DFT results

formula & space group & functional & result \\
\hline
Ag2AlGeS4 & I-4 & r2SCAN meta-GGA & volume 22.4 Å³ per atom \\
intermetallic NbGa2Al & I-4m2 & r2SCAN meta-GGA & plasma energy 2.0 eV; root mean square Fermi speed 0.44 ×10⁶ m/s; coupling weighted logarithmic mean phonon energy 22 meV; coupling weighted root mean square phonon energy 27 meV; lambda times mean square phonon energy 59 meV²; phonon energy below which half of lambda lies 26 meV \\